PbSc₃S (Cmcm) | PBEsol | electron-phonon resistivity at 300 K along the direction of highest conductivity 37.53 μΩ cm | ratio of the largest to the smallest principal resistivity 3.23 | phonon contribution to the electrical resistivity at 77 K (Ziman formula) 12.16 μΩ cm | phonon-limited (1/ρ)(dρ/dT) at T = 300 K 0.358 % per K | electron mean free time in the Drude model at 300 K 9.4 fs | plasma frequency (PBEsol) 2.78 eV